Calculated properties

* Ba2NiUO6 (barium nickel uranium oxide) [Fm-3m], at 300 K: r²SCAN+U frequency below which heat is carried in 100 nm grains (50%) 101 cm-1, frequency below which heat is carried in 100 nm grains (90%) 309 cm-1
* BaPt2S4 (barium platinum sulfide) [P21/m], at 600 K: r²SCAN frequency below which heat is carried in 100 nm grains (50%) 46 cm-1, frequency below which heat is carried in 100 nm grains (90%) 168 cm-1
* MnUO4 (manganese uranium oxide) [Imma], at 300 K: r²SCAN+U frequency below which heat is carried in 100 nm grains (50%) 82 cm-1, frequency below which heat is carried in 100 nm grains (90%) 388 cm-1
* UVSe3 (uranium vanadium selenide) [Pnma], at 600 K: r²SCAN frequency below which heat is carried in 100 nm grains (50%) 48 cm-1, frequency below which heat is carried in 100 nm grains (90%) 143 cm-1
* Sr2ScGaO5 [Ima2], at 300 K: r²SCAN frequency below which heat is carried in 100 nm grains (50%) 69 cm-1, frequency below which heat is carried in 100 nm grains (90%) 368 cm-1
* SmCrO3 [Pnma], at 600 K: r²SCAN+U frequency below which heat is carried in 100 nm grains (50%) 72 cm-1, frequency below which heat is carried in 100 nm grains (90%) 300 cm-1
* Zn2Ni3O8 (zinc nickel oxide) [C2/m], at 300 K: r²SCAN+U frequency below which heat is carried in 100 nm grains (50%) 95 cm-1, frequency below which heat is carried in 100 nm grains (90%) 293 cm-1
* Ca2ZnMoO6 (calcium zinc molybdenum oxide) [P21/c], at 600 K: r²SCAN frequency below which heat is carried in 100 nm grains (50%) 82 cm-1, frequency below which heat is carried in 100 nm grains (90%) 316 cm-1
* SrHf(BO3)2 [R-3], at 300 K: r²SCAN frequency below which heat is carried in 100 nm grains (50%) 72 cm-1, frequency below which heat is carried in 100 nm grains (90%) 216 cm-1
* MgTi4(PO4)6 [R-3], at 600 K: r²SCAN frequency below which heat is carried in 100 nm grains (50%) 77 cm-1, frequency below which heat is carried in 100 nm grains (90%) 353 cm-1
* LiRaYS3 (lithium radium yttrium sulfide) [Cmcm], at 600 K: r²SCAN frequency below which heat is carried in 100 nm grains (50%) 75 cm-1, frequency below which heat is carried in 100 nm grains (90%) 193 cm-1
* Mg4NiO5 [C2/m], at 300 K: r²SCAN+U frequency below which heat is carried in 100 nm grains (50%) 192 cm-1, frequency below which heat is carried in 100 nm grains (90%) 414 cm-1
* Rb2Ba6Sb5HO [I4/mcm], at 300 K: r²SCAN+rVV10 frequency below which heat is carried in 100 nm grains (50%) 33 cm-1, frequency below which heat is carried in 100 nm grains (90%) 83 cm-1
* Mg2NbMoO6 (magnesium niobium molybdenum oxide) [R3], at 600 K: r²SCAN+U frequency below which heat is carried in 100 nm grains (50%) 92 cm-1, frequency below which heat is carried in 100 nm grains (90%) 208 cm-1
* LaPS [Pnma], at 600 K: r²SCAN frequency below which heat is carried in 100 nm grains (50%) 86 cm-1, frequency below which heat is carried in 100 nm grains (90%) 230 cm-1
* Ho2Cu(SO4)2(TeO3)2 [P-1], at 600 K: r²SCAN frequency below which heat is carried in 100 nm grains (50%) 50 cm-1, frequency below which heat is carried in 100 nm grains (90%) 423 cm-1
* cubic ZnIn2S4 [Fd-3m], at 300 K: r²SCAN frequency below which heat is carried in 100 nm grains (50%) 54 cm-1, frequency below which heat is carried in 100 nm grains (90%) 142 cm-1
* Ba3Al10GeO20 [C2/m], at 300 K: r²SCAN frequency below which heat is carried in 100 nm grains (50%) 100 cm-1, frequency below which heat is carried in 100 nm grains (90%) 404 cm-1
* Mg2MnWO6 (magnesium manganese tungsten oxide) [R3], at 300 K: r²SCAN+U frequency below which heat is carried in 100 nm grains (50%) 79 cm-1, frequency below which heat is carried in 100 nm grains (90%) 181 cm-1
* PbO [Pnma], at 300 K: r²SCAN+rVV10 frequency below which heat is carried in 100 nm grains (50%) 53 cm-1, frequency below which heat is carried in 100 nm grains (90%) 232 cm-1
* Lu3RuO7 (lutetium ruthenium oxide) [Amm2], at 300 K: r²SCAN frequency below which heat is carried in 100 nm grains (50%) 63 cm-1, frequency below which heat is carried in 100 nm grains (90%) 259 cm-1
* NiRuSe4 (nickel ruthenium selenide) [P21/c], at 300 K: r²SCAN frequency below which heat is carried in 100 nm grains (50%) 95 cm-1, frequency below which heat is carried in 100 nm grains (90%) 158 cm-1
* BaFe2(P2O7)2 [C2/c], at 600 K: r²SCAN+U frequency below which heat is carried in 100 nm grains (50%) 80 cm-1, frequency below which heat is carried in 100 nm grains (90%) 344 cm-1
* FeOF [Pmn21], at 300 K: r²SCAN+U frequency below which heat is carried in 100 nm grains (50%) 127 cm-1, frequency below which heat is carried in 100 nm grains (90%) 298 cm-1
* Ca2MgAsP [Cmc21], at 600 K: r²SCAN frequency below which heat is carried in 100 nm grains (50%) 69 cm-1, frequency below which heat is carried in 100 nm grains (90%) 177 cm-1
* quartz-type BAsO4 [P3121], at 300 K: r²SCAN frequency below which heat is carried in 100 nm grains (50%) 94 cm-1, frequency below which heat is carried in 100 nm grains (90%) 206 cm-1
* CoAl3O6 (cobalt aluminum oxide) [R3], at 600 K: r²SCAN+U frequency below which heat is carried in 100 nm grains (50%) 182 cm-1, frequency below which heat is carried in 100 nm grains (90%) 407 cm-1
* SrLaMo2O8 [I-4], at 600 K: r²SCAN+U frequency below which heat is carried in 100 nm grains (50%) 58 cm-1, frequency below which heat is carried in 100 nm grains (90%) 218 cm-1
* AgNiAuF6 (silver nickel gold fluoride) [P-31c], at 300 K: r²SCAN+U frequency below which heat is carried in 100 nm grains (50%) 43 cm-1, frequency below which heat is carried in 100 nm grains (90%) 122 cm-1
* In2TeSe4 [I4/m], at 300 K: r²SCAN+rVV10 frequency below which heat is carried in 100 nm grains (50%) 40 cm-1, frequency below which heat is carried in 100 nm grains (90%) 109 cm-1
* Bi5CuS8 [C2], at 300 K: r²SCAN frequency below which heat is carried in 100 nm grains (50%) 31 cm-1, frequency below which heat is carried in 100 nm grains (90%) 125 cm-1
* Mn2Si(P2O7)2 [C2/c], at 300 K: r²SCAN+U frequency below which heat is carried in 100 nm grains (50%) 77 cm-1, frequency below which heat is carried in 100 nm grains (90%) 419 cm-1